r2SCAN+rVV10 gives Pd2SbTe2 (P6_3/mmc) an ε_1 at 633 nm of -7.8 and an ε″(633 nm) of 21.
r2SCAN+rVV10 gives CaLa6Te8 (Fm-3m) an ε_1 at 633 nm of 3.5 and an ε″(633 nm) of 2.6.
r2SCAN+rVV10 predicts that Sr4SbAs (P4/mmm) has an ε_1 at 633 nm of 4.8 and an ε″(633 nm) of 3.0.
DFT-r2SCAN predicts that CaMg9Pd3 (C2/m) has an ε_1 at 633 nm of -16 and an ε″(633 nm) of 8.3.
DFT-r2SCAN gives PdAu5Ga4 (C2/m) an ε_1 at 633 nm of -13 and an ε″(633 nm) of 15.
DFT-r2SCAN predicts that Pd2PtCu2Au2 (C2/m) has an ε_1 at 633 nm of -11 and an ε″(633 nm) of 18.
r2SCAN+rVV10 predicts that In9SnTe6 (I4/m) has an ε_1 at 633 nm of 6.3 and an ε″(633 nm) of 42.
DFT-r2SCAN predicts that LaIn3 (I4/mmm) has an ε_1 at 633 nm of -17 and an ε″(633 nm) of 25.